Computed values

With HSE06 fit to orders, Monte Carlo, we obtain for Fe2NiLi2O5 [P-1] (transition: Curie) a Curie temperature from HSE06 energy mapping of 176 K.
Calculations on K2Cu(CO3)2 [Fdd2] (transition: Curie) with HSE06 fit to orders, Monte Carlo yield a Curie temperature from HSE06 energy mapping of 5 K.